## hexagonal zinc telluride (P63mc, hexagonal)
PBEsol results
unit-cell volume: 112.0 Å³
number of formula units Z: 2

## LiSbS (P21/m, monoclinic)
optB88-vdW results
unit-cell volume: 145.9 Å³
number of atoms in the cell: 6

## Pb2Hg2S3Se (P3m1, trigonal)
PET-OMat-S (machine-learned potential) results
unit-cell volume: 258.9 Å³
number of formula units Z: 1

## RbSb (P212121, orthorhombic)
PBE results
unit-cell volume (Z = 8): 719.0 Å³

## AcScWO6 (P312, trigonal)
PBEsol results
unit-cell volume: 128.6 Å³
number of formula units Z: 1

## Sr2AgGa (P4/mmm)
PBEsol results
unit-cell volume (4 atoms): 113.4 Å³

## Ga3PAs2 (I-4m2, tetragonal)
PBEsol results
unit-cell volume (12 atoms): 266.3 Å³

## HfTa (Fd-3m, cubic)
optB88-vdW results
unit-cell volume (16 atoms): 316.2 Å³

## Ta2Pd3RhAl2 (I4mm, tetragonal)
PET-OMAD-S (machine-learned potential) results
unit-cell volume: 235.0 Å³
number of atoms in the cell: 16
volume per atom: 14.69 Å³

## TiO2 (P3221)
PBEsol results
unit-cell volume: 177.4 Å³
number of atoms in the cell: 9

## LuFeSi (Cmcm, orthorhombic)
PBEsol results
unit-cell volume: 186.7 Å³
number of atoms in the cell: 12

## Cu2HgRuSe4 (P21, monoclinic)
r2SCAN+rVV10 results
unit-cell volume: 1565 Å³
number of formula units Z: 10

## Ag2GeTe3 (Cmc21, orthorhombic)
r2SCAN results
unit-cell volume: 753.7 Å³
number of atoms in the cell: 24
volume per atom: 31.40 Å³

## Ca2ZrTiO6 (C2/m, monoclinic)
PBE+U results
unit-cell volume: 250.7 Å³
number of formula units Z: 2

## SrMg3Ag2 (P6/mmm, hexagonal)
PET-OMat-S (machine-learned potential) results
unit-cell volume: 148.0 Å³
number of atoms in the cell: 6
volume per atom: 24.66 Å³

## Sr2CuAgP2 (P-6m2, hexagonal)
PBEsol results
unit-cell volume (Z = 1): 128.4 Å³

## aluminium arsenite (P-31m, trigonal)
r2SCAN+D4 results
unit-cell volume (10 atoms): 154.7 Å³
volume per atom: 15.47 Å³

## CdHgSeTe (R3m, rhombohedral)
r2SCAN+D4 results
unit-cell volume (hexagonal axes): 382.9 Å³
number of formula units Z: 3

## Hf3TiAu4 (Fmm2, orthorhombic)
HSE06 results
unit-cell volume (32 atoms): 605.1 Å³

## CsNaSn2I6 (R3)
r2SCAN+rVV10 results
unit-cell volume (hexagonal axes): 1318 Å³
number of formula units Z: 3

## KHgAsCl6 (P312, trigonal)
r2SCAN+rVV10 results
unit-cell volume (Z = 1): 257.4 Å³

## Na2HgO2 (I4/mmm, tetragonal)
PET-OMAD-S (machine-learned potential) results
unit-cell volume: 154.4 Å³
number of atoms in the cell: 10
volume per atom: 15.44 Å³

## Ca2Pt2In (C2/c, monoclinic)
r2SCAN results
unit-cell volume (Z = 4): 452.8 Å³

## Nb2SiC (P63/mmc)
PET-OMAD-S (machine-learned potential) results
unit-cell volume (8 atoms): 109.7 Å³

## Cd2ScSbO6 (R-3, rhombohedral)
HSE06 results
unit-cell volume (hexagonal axes): 362.4 Å³
number of atoms in the cell: 30

## PtNiAuGa (P4mm, tetragonal)
PET-OMat-S (machine-learned potential) results
unit-cell volume: 58.34 Å³
number of atoms in the cell: 4

## Zn3As2 (P42/nmc)
rVV10 results
unit-cell volume (Z = 8): 869.6 Å³

## NbMoSi (Pnma, orthorhombic)
r2SCAN+rVV10 results
unit-cell volume (Z = 4): 184.7 Å³

## Rb3Au4 (Cmcm, orthorhombic)
r2SCAN+rVV10 results
unit-cell volume: 850.1 Å³
number of atoms in the cell: 28
volume per atom: 30.36 Å³

## niobium dioxide fluoride (P4/mmm, tetragonal)
PBEsol results
unit-cell volume (4 atoms): 59.86 Å³
volume per atom: 14.96 Å³

## Ge2As4Te3 (P-3m1, trigonal)
r2SCAN+D4 results
unit-cell volume (9 atoms): 237.1 Å³

## BaLiP (P63/mmc)
SCAN+rVV10 results
unit-cell volume: 151.7 Å³
number of atoms in the cell: 6
volume per atom: 25.29 Å³